Computed values

Calculations on MnB₄O₇ (Cmcm, No. 63) with r2SCAN+U yield a B/G of 1.78, a longitudinal elastic wave velocity (v_l) of 10.2 km s⁻¹, a transverse speed of sound of 5.80 km s⁻¹, a mean sound speed of 6.45 km s⁻¹, a Debye temperature θ_D of 966 K and a lower limit of lattice thermal conductivity of 3.1 W/(m K).
With r²SCAN, we obtain for CrMn intermetallic (Pm3̄m, No. 221) a maximum atomic magnetic moment μ_max of 3.72 μ_B, a saturation magnetization of 0.30 T and a Fermi-level spin polarization magnitude of 2 %.
With DD-RSH-CAM, we obtain for 6H-SiC (P6₃mc, No. 186) (shear strain of +5.4% between the [112̄0] and [11̄00] directions) a calculated min. direct gap of 4.189 eV. As measured, unstrained SiC (3C, F-43m) has a smallest direct gap of 6.0 eV (298 K).
Calculations on the rubidium tin sulfide RbSnS₃ (P1̄, No. 2) with r2SCAN+rVV10 yield a hole mass along an axis tilted 4° from [111] of 1.1 m_0, a hole mass along an axis tilted 14° from [011̄] of 4.8 m_0 and a valence-band hole effective mass at an angle of 11° to a of 7.6 m_0.
Calculations on the vanadium tungsten oxide V₃W₂O₁₂ (Pbcn, No. 60) with r²SCAN yield a ΔE_f of -2.4 eV per atom.
With HSE06 with spin–orbit coupling, we obtain for hole-type charge carriers in IO₂F (P2₁2₁2₁, No. 19) a 600 K Seebeck coefficient when doped to 1e+18 carriers per cubic centimeter of 747 μV K⁻¹, a 600 K Seebeck coefficient when doped to 1e+19 carriers per cubic centimeter of 549 μV K⁻¹, a 600 K Seebeck coefficient when doped to 1e+20 carriers per cubic centimeter of 352 μV K⁻¹ and a 600 K Seebeck coefficient when doped to 1e+21 carriers per cubic centimeter of 163 μV K⁻¹.
Calculations on SrAg2SiSe4 (I222) with r2SCAN+rVV10 and r2SCAN (remark: signs depend on the cell's orientation) yield a piezoelectric stress coefficient e14 of 0.10 C m⁻², a piezoelectric stress coefficient e25 of -0.01 C m⁻² and a piezoelectric stress coefficient e36 of -0.03 C m⁻².
With r²SCAN, we obtain for Sr₂Au₇Bi intermetallic (P4̄m2, No. 115) a Fermi-level density of states of 0.31 per eV per atom.